Simulation summary

Compound & Space group & System & Theory & Remark & Result \\
\hline
amorphous silicon strontium oxide (Sr/(Si+Sr) = 0.11) & - & - & r²SCAN+rVV10 & a learned potential made the glass; this method failed its lab check; its conductivities tend to be low & Allen-Feldman thermal conductivity (100 K) 0.430 W/(m K); Allen-Feldman thermal conductivity (150 K) 0.589 W/(m K); Allen-Feldman thermal conductivity (200 K) 0.700 W/(m K); Allen-Feldman thermal conductivity (250 K) 0.780 W/(m K); Allen-Feldman thermal conductivity (400 K) 0.925 W/(m K); Allen-Feldman thermal conductivity (500 K) 0.979 W/(m K) \\
orthorhombic GaPtCa & Pnma, No. 62 & (100) surface plane, terminated by Ca over Ga & r²SCAN & - & work function 2.5 eV \\
amorphous W–Mo alloy (55 at.% W and 45 at.% Mo) & - & - & r²SCAN & a learned potential made the glass; some cells are partly ordered & harmonic heat capacity (500 K) 0.170 J/(g K); harmonic heat capacity (600 K) 0.171 J/(g K) \\
tetragonal Al3GaIn4Ba2 & P-4m2, No. 115 & - & r²SCAN & - & quadrupole coupling size (Ga) 26.1 MHz; highest NQR line (Ga) 13.1 MHz \\